Simulation summary

BaSi2B2O8 in Pnma, electrons / r2SCAN + spin-orbit coupling / max. power factor/τ (T = 300 K) 3.0 ×10¹⁰ W/(m K² s) / max. power factor/τ (T = 600 K) 8.1 ×10¹⁰ W/(m K² s) / max. power factor/τ (T = 900 K) 14 ×10¹⁰ W/(m K² s)
UFrBr6 in R-3m, #166 / r2SCAN+U / electron effective mass for density of states calculations 7.4 m₀ / effective DOS Nc (T = 300 K) 5e+20 per cm³ / energy separation to the next conduction band of the same spin 0.01 eV / mh 2.6 m₀ / hole DOS mass mdh 6.0 m₀ / Nv at 300 K 3.6e+20 per cm³
nickel trifluoride in C2, #5 / r2SCAN+U / magnetic moment 0.08 Bohr magnetons per atom
Cs3PuO4(OH)2·H2O in P21/c, #14 / r2SCAN+U / computed Eg (direct) 2.64 eV / computed band gap with SOC 2.10 eV